crystal	symmetry	method	result
La2C2Te	C2/m, no. 12	DFT (r2SCAN)	unit cell volume (10 atoms) 237.5 Å³; volume per atom 23.75 Å³
GaAcLi2Se3S	Cm, no. 8	DFT (PBEsol)	unit cell volume (16 atoms) 359.7 Å³; volume per atom 22.48 Å³
NbTaGe2Si2	Cm, no. 8	DFT (PBEsol)	unit cell volume 182.2 Å³; number of formula units Z 2
ZnIn2	I4/mcm	DFT (PBE)	unit cell volume (Z = 4) 275.6 Å³; volume per atom 22.97 Å³
bismuth antimonate	I4_1/a, no. 88	DFT (PBE)	unit cell volume (24 atoms) 337.8 Å³
Zn5S4Te	I-4	DFT (PBEsol)	unit cell volume 415.1 Å³; number of atoms in the cell 20
Al2NbCs3B3	P-62m, no. 189	DFT (PBE)	unit cell volume (9 atoms) 230.2 Å³
Ga2PdY	Cmcm, no. 63	DFT (r2SCAN)	unit cell volume 293.3 Å³; number of formula units Z 4